Computed values

Bi2RhZr6 [P-62m], Ge_Bi defect, 1/6 substitution
functional: PET-OMat-S (machine-learned potential)
substitution energy E_sub: -1.0 eV

SiO2 [P3221], Li migration by the interstitial mechanism, α-quartz, charge +1
functional: HSE06
migration energy along [0 0 1]: 0.15 eV

Cu2AgAsS4 [I-42m]
functional: r2SCAN
r2SCAN phonon thermal conductivity in the a direction at room temperature from Boltzmann transport theory: 1.34 W m-1 K-1
lattice contribution to the thermal conductivity along b at room temperature (Boltzmann transport, r2SCAN meta-GGA): 1.34 W m-1 K-1
lattice thermal conductivity along [001] at room temperature obtained by solving the BTE with r2SCAN force constants: 1.06 W m-1 K-1
Λ50 at room temperature (phonon BTE, r2SCAN): 18.0 nm
average LTC at room temperature excluding isotope scattering, from r2SCAN Boltzmann transport calculations: 1.25 W m-1 K-1
Γ_4ph/Γ_total of heat-carrying phonons at room temperature (r2SCAN, BTE): 26.3 %

GaMg [I41/a]
functional: r2SCAN
electronic DOS at the Fermi energy: 0.31 per eV per atom

VInTl2F6 [P-1]
functional: r²SCAN+U
spin splitting between the valence band edges: 0.56 eV
conduction band edge splitting ΔEc between spin channels: 0.59 eV

Cu2CaS2 [P-3m1], V_S defect
functional: DD-RSH-CAM
remark: further charges may be stable
(2+/0) level relative to the valence band maximum: 0.73 eV
(2+/0) level's depth below the conduction band minimum: 2.22 eV

Cu4Si [I4/m]
functional: r2SCAN
ħω_p: 7.40 eV
RMS Fermi velocity: 9.64 ×10⁵ m/s
ρλ: 9.09 ×10⁻¹⁶ Ω m²
ωp,min: 7.21 eV
maximum plasma energy ħω_p: 7.49 eV
best-axis ρλ: 8.98 ×10⁻¹⁶ Ω m²

AlNbN [P4/nmm]
functional: r2SCAN
remark: doubtful: the cell is unstable against strain in DFT
G_Hill: 106.9 GPa
Young's modulus E in the Hill approximation: 270.3 GPa
C11: 349.8 GPa
C12: 212.4 GPa
C13: 136.8 GPa
C33: 190.9 GPa